[DFT-r2SCAN] Co2PtNi3 in R-3m: cell volume V (hexagonal axes) = 415.6 Å³, number of formula units Z = 6, volume per atom = 11.54 Å³